Sr2IrBiO6 (P-1, #2) by PBEsol (remark: not the ground state) -> magnetic moment per formula unit 1.15 μB
NaLi2NbSe4 (C2/m, #12) by r2SCAN+rVV10 -> total magnetic moment 0.00 μB/formula unit
LiNiCr(BO3)2 (R3, #146) by r2SCAN+U -> total magnetic moment 1.00 μB per formula unit
Li3HS (P6_3/mmc, #194) by PBE -> magnetic moment 0.00 μB/formula unit
MnAlO3 (R-3, #148) by r²SCAN (remark: not the ground state) -> magnetic moment per formula unit 4.0 μB
Ti4CrC2N3 (R3m, #160) by vdW-DF-C09 (remark: another spin order may be lower) -> net magnetic moment 2.02 μB/formula unit
Ni2SbSe2 (P6_3/mmc, #194) by r2SCAN+rVV10 -> magnetic moment 0.00 μB/formula unit
Heusler NbCo2Al (Fm-3m) by WC -> total magnetic moment 1.90 μB per formula unit
LiNbO3-type FeScO3 by r2SCAN+U -> net moment 0.00 μB/formula unit
WMoCo6 (P-6m2, #187) by LDA (remark: other calculations of this phase find no net moment) -> total magnetic moment per formula unit 1.21 μB
RbLi4Br5 (I-4, #82) by r²SCAN -> net magnetic moment 0.00 μB/formula unit
YScO3 (R32, #155) by r²SCAN -> total magnetic moment per formula unit 0.00 μB